According to r2SCAN meta-GGA, the samarium beryllium chromium sulfide Sm3BeCrS7 (P63) (at 600 K) has an intragranular κ_lat along the a axis (grain size 100 nm) of 0.82 W/mK, a lattice thermal conductivity along the b axis within a single 100 nm grain of 0.82 W/mK and a κL ∥ c (within one 100 nm grain) of 1.6 W/mK. According to r2SCAN with spin–orbit coupling, La2HfN2S2 (I4/mmm) (remark: The undoped crystal's own electrons and holes change the coefficient by 10 μV/K or more up to 10¹⁸ per cm³ at 900 K, and the second set's often at heavier doping and lower temperature too. Those values hang on the gap, and on giving electrons and holes the same relaxation time. r2SCAN usually makes a gap too narrow. HSE06 gives these bands a gap of 1.62 eV) has a σa/τ (undoped, 600 K) of 0.00038 ×10¹⁸ per Ω m s, a σa/τ (undoped, 900 K) of 0.019 ×10¹⁸ per Ω m s, a c-axis electrical conductivity per relaxation time σ/τ of the undoped material at 600 K of 4.8e-05 ×10¹⁸ per Ω m s and a c-axis electrical conductivity per relaxation time σ/τ of the undoped material at 900 K of 0.0025 ×10¹⁸ per Ω m s. According to r2SCAN meta-GGA, K3AuI2 (I4/mmm) has a lowest q = 0 optical phonon frequency ν_opt (minus sign if imaginary) of 21.13 cm^-1, an average electronic part of the relative permittivity of 3.044, an isotropically averaged refractive index n(λ → ∞) of 1.745 and an optical birefringence (extraordinary minus ordinary) of -0.011. At the r2SCAN meta-GGA level, the sodium silver chloride Na2AgCl3 (Immm) (-2% biaxial strain in the (001) plane) (remark: without LO-TO splitting) shows a highest-frequency Γ mode without LO–TO splitting of 226 cm^-1.